Simulation summary

Compound & Space group & System & Functional & Remark & Result \\
\hline
NbVCu$_2$Ge$_4$ & P4mm & - & PBEsol+DMFT & - & Sommerfeld coefficient γ 7.776 mJ/(mol K²) \\
InSrSe$_2$ & P4/mmm & - & r2SCAN+rVV10 & - & E$_{hull}$ 99 meV atom⁻¹; atomization energy per atom 3.92 eV/atom; DOS at E$_F$ 0.31 per eV per atom; unrenormalised electronic heat capacity coefficient 2.96 mJ/(mol K²); ρ$_{calc}$ 5.37 g/cm³ \\
AuCaP & P6$_3$/mmc & - & PET-OMAD-S (machine-learned potential) & - & lowest optical phonon frequency at Γ (imaginary shown as negative) 58.69 cm^-1; mean linear thermal expansivity at room temperature 16.97 ×10⁻⁶ K⁻¹; linear thermal expansivity normal to the c-axis at room temperature 11.46 ×10⁻⁶ K⁻¹; linear thermal expansion coefficient parallel to the c axis at room temperature 27.98 ×10⁻⁶ K⁻¹; Grüneisen constant γ at room temperature 1.770; constant-pressure heat capacity at room temperature 72.24 J/(mol K) \\
AuFe$_4$Ti & F$\bar{4}$3m & - & PBEsol+DMFT & - & Sommerfeld coefficient γ 184.92 mJ/(mol K²) \\
NiMoCaP$_2$ & I$\bar{4}$m2 & - & r2SCAN meta-GGA & - & E$_{hull}$ 88 meV atom⁻¹; atomization energy per atom 4.64 eV/atom; DOS at E$_F$ 0.42 per eV per atom; unrenormalised electronic heat capacity coefficient 4.95 mJ/(mol K²); ρ$_{calc}$ 4.96 g/cm³ \\
Ag$_3$Ru & P$\bar{6}$m2 & on the lattice of RuRh3 & PBEsol+DMFT & - & Sommerfeld coefficient γ 12.636 mJ/(mol K²) \\
a-ZrO$_2$-HfO$_2$-SiO$_2$ (20 mol% HfO$_2$ and 6 mol% SiO$_2$, balance ZrO$_2$) & - & - & r2SCAN+rVV10 & a learned potential made the glass & vibrational entropy at 300 K 2.25 k_B per atom; E$_{ZPE}$ 70.3 meV atom⁻¹ \\
Al$_2$Pd$_2$Sr$_3$ & Pbcm & - & r2SCAN meta-GGA & - & E$_{hull}$ 31 meV atom⁻¹; atomization energy per atom 3.52 eV/atom; DOS at E$_F$ 0.60 per eV per atom; unrenormalised electronic heat capacity coefficient 9.87 mJ/(mol K²); ρ$_{calc}$ 4.74 g/cm³ \\
CrTiB$_4$ & P6/mmm & on the lattice of MnCrB4 & PBEsol+DMFT & - & Sommerfeld coefficient γ 9.816 mJ/(mol K²) \\
LaAm$_4$O$_{10}$B$_3$ & Cm & - & r2SCAN meta-GGA & - & E$_{hull}$ 60 meV atom⁻¹; atomization energy per atom 6.28 eV/atom; DOS at E$_F$ 0.06 per eV per atom; unrenormalised electronic heat capacity coefficient 2.7 mJ/(mol K²); ρ$_{calc}$ 8.27 g/cm³; heat of formation with spin-orbit effects included -2.917 eV/atom \\
Al$_5$Co$_6$Si & Cmmm & - & r2SCAN meta-GGA & - & heat capacity at constant volume (50 K) 19 J/(mol K); heat capacity at constant volume (100 K) 102 J/(mol K); heat capacity at constant volume (200 K) 214 J/(mol K); heat capacity at constant volume (298 K) 256 J/(mol K); heat capacity at constant volume (600 K) 288 J/(mol K); heat capacity at constant volume (1000 K) 295 J/(mol K) \\
LaCN$_2$F & Cmcm & - & r2SCAN meta-GGA & - & lowest optical phonon frequency at Γ (imaginary shown as negative) 95.99 cm^-1; mean linear thermal expansivity at room temperature 12.54 ×10⁻⁶ K⁻¹; Grüneisen constant γ at room temperature 1.738; constant-pressure heat capacity at room temperature 92.80 J/(mol K); entropy S at T = 298.15 K 104.45 J/(mol K) \\
GaRh$_2$Hf & I4/mmm & - & PBEsol+DMFT & - & Sommerfeld coefficient γ 6.432 mJ/(mol K²) \\
Pd$_2$Ca$_5$ & C2/c & - & r2SCAN meta-GGA & - & E$_{hull}$ 0.0 meV atom⁻¹; atomization energy per atom 3.14 eV/atom; DOS at E$_F$ 0.57 per eV per atom; unrenormalised electronic heat capacity coefficient 9.38 mJ/(mol K²); ρ$_{calc}$ 3.26 g/cm³ \\
GaCu$_2$BS$_4$ & I$\bar{4}$ & - & a learned potential, harmonic, at constant volume, without any electrons' part, on a structure that the potential relaxed and DFT didn't & - & harmonic phonon heat capacity at 298 K calculated with a machine-learned potential 165.6 J/(mol K) \\
Rb$_3$Nb(O$_2$)$_4$ (rubidium tetraperoxoniobate) & I$\bar{4}$2m & - & r2SCAN meta-GGA & - & heat capacity at constant volume (50 K) 82 J/(mol K); heat capacity at constant volume (100 K) 140 J/(mol K); heat capacity at constant volume (200 K) 205 J/(mol K); heat capacity at constant volume (298 K) 239 J/(mol K); heat capacity at constant volume (600 K) 278 J/(mol K); heat capacity at constant volume (1000 K) 292 J/(mol K) \\